Calculated properties

We ran r2SCAN meta-GGA on La2Pt6As (C2/m) and found that its As quadrupolar coupling magnitude is 19.2 MHz and its frequency of the uppermost As NQR line is 9.87 MHz.
We ran r²SCAN+U on Fe$_{3}$Cs$_{5}$O$_{6}$ (No. 19) and found that its net magnetization is 0.21 μB per atom.
When CdMg$_{3}$O$_{4}$ (No. 65) (carriers: electrons) is calculated with full matrix elements in PBEsol, on HSE06's bands, the μ$_{e}$ from full e–ph matrix elements is 230 cm² V⁻¹ s⁻¹.
When a F dopant on a S site in Zn$_{4}$Se$_{3}$S (No. 215) (under the most favorable growth conditions for the defect) is calculated with r²SCAN with HSE06 band edges, the formation energy in the +1 charge state with the Fermi level at the valence band maximum is -0.35 eV and the formation energy in the -1 charge state with the Fermi level at the valence band maximum is 3.84 eV.
We ran r2SCAN meta-GGA on AlGa$_{6}$La$_{2}$ (No. 164) and found that its mean La Bader volume is 22.7 Å^3, its mean Ga Bader volume is 21.1 Å^3 and its mean Al Bader volume is 12.8 Å^3.
We ran r²SCAN+rVV10 shifted to the HSE06 gap on monoclinic ZnCs₂TeS (P2₁/m) and found that its calculated offset of the absorption onset above the band gap is 0.05 eV, its direct absorption edge (α = 10 μm⁻¹) is 3.10 eV, its direct contribution to the absorption coefficient at 589 nm is 0.00 per μm and its limiting efficiency of a 0.5-micrometre-thick solar cell based on the direct absorption spectrum is 9.4 %.
When Co$_{3}$Lu (No. 166) is calculated with HSE06+D3, the a is 5.060 Å and the lattice constant c is 23.443 Å. Experiment gives Co3Lu (R-3m) a = 4.955, c = 24.101 Å (PuNi3 type, X-ray diffraction).
When P6$_{3}$/mmc InGaO$_{3}$ (0001) deposited on R$\bar{3}$ CaPtF$_{6}$ (01$\bar{1}$2) is calculated with r²SCAN+rVV10, the work of separation is 0.667 J/m2, the shortest interatomic distance across the interface is 2.00 Å and the interface dipole (ID) is 1.00 eV.
When Sr$_{2}$Ba$_{7}$ (No. 189) is calculated with r2SCAN meta-GGA, the barium 5p occupation number per atom is 6.0 and the DOS-weighted average of E − E$_{F}$ over occupied Ba 5p states is -14.68 eV.
We ran r2SCAN meta-GGA on NbCsS$_{3}$ (No. 11) and found that its r2SCAN gap without SOC is 0.95 eV.
We ran r2SCAN meta-GGA on the Sn$_{4}$Zn$_{2}$Li$_{3}$(10$\bar{1}$0) surface (No. 194) and found that its workfunction is 3.91 eV.
We ran r2SCAN meta-GGA on In$_{3}$Au$_{2}$Sc$_{3}$ (No. 189) and found that its single-crystal elastic constant C11 is 148 GPa, its single-crystal elastic constant C12 is 72.3 GPa, its single-crystal elastic constant C13 is 66.8 GPa, its single-crystal elastic constant C33 is 113 GPa and its single-crystal elastic constant C44 is 60.7 GPa.